1. crystalline HfAlC2 on amorphous ZrO2: r2SCAN with HSE06 band edges (remark: a learned potential made the glass; doubtful) p-SBH 4.285 eV
2. ML BiOCl contacted by Ni(111): r2SCAN+rVV10 with HSE06 band edges (remark: this method failed a lab check: a barrier's change between two contacts, against spectra) p-SBH 3.854 eV
3. AgNb deposited on SiO2: r2SCAN with HSE06 band edges (remark: a learned potential made the glass; doubtful) p-SBH 5.441 eV
4. Ta0.8Dy0.2O1.97N0.22 in contact with 4H-SiC: r2SCAN with hybrid band edges (remark: a learned potential made the glass; 4f levels left out) VBO (hole barrier) 1.697 eV
5. tetragonal MoSi2(110) on top of orthorhombic Bi2SiO5(100): r2SCAN+rVV10 with HSE06 band edges (remark: this method failed a lab check: a barrier's change between two metals on one substrate) p-SBH 2.74 eV
6. cubic TiN(100) on top of monoclinic Bi2Se3O10(11-1): r2SCAN+rVV10 with HSE06 band edges (remark: this method failed a lab check: a barrier's change between two metals on one substrate) p-SBH 4.16 eV
7. crystalline MoAlN2 deposited on ZrO2, with 7 interfacial O atoms per nm²: r2SCAN with HSE06 band edges (remark: a learned potential made the glass; doubtful) p-SBH 3.169 eV
8. largely disordered Zr3Cr deposited on HfSiO4, with 7 interfacial O atoms per nm²: r2SCAN with HSE06 band edges (remark: a learned potential made the glass; doubtful) p-SBH 4.893 eV
9. monolayer BiOCl on Ag(111): r2SCAN+rVV10 with HSE06 band edges (remark: this method failed a lab check: a barrier's change between two contacts, against spectra) p-SBH 3.80 eV
10. Sc0.8Nb0.2O1.7 in contact with GaN: r2SCAN with hybrid band edges (remark: a learned potential made the glass) VBO (hole barrier) 1.03 eV
11. YO1.29N0.14 in contact with 4H-SiC: r2SCAN with hybrid band edges (remark: a learned potential made the glass) VBO (hole barrier) 1.39 eV